Simulation summary

crystal, space group, system, method, remark, result
Pt3O4, #223, -, r2SCAN, "metallic, and in good metals electrons carry most of the heat", Pugh's ductility index (B/G) 3.84; longitudinal speed of sound 5.12 km s⁻¹; transverse sound velocity 2.25 km s⁻¹; average speed of sound 2.54 km s⁻¹; T_D 326 K; κ_min 0.99 W/mK
LaRuPN, P4/nmm, -, r2SCAN, -, resistivity–mean free path product along the worst axis 21.2 ×10⁻¹⁶ Ω m²
PtCu2Br5, #1, -, r²SCAN+rVV10, -, electron effective mass 0.68 m₀
BiYO3, #161, p-type conduction, r²SCAN + SOC, -, S at carrier concentration 1e+18 cm⁻³ and T = 600 K 811 μV K⁻¹; S at carrier concentration 1e+19 cm⁻³ and T = 600 K 612 μV K⁻¹; S at carrier concentration 1e+20 cm⁻³ and T = 600 K 415 μV K⁻¹; S at carrier concentration 1e+21 cm⁻³ and T = 600 K 222 μV K⁻¹